triclinic MnV2O5 (P1, triclinic) was studied in r²SCAN+U, where its unit cell volume (Z = 2) equals 167.2 Å³.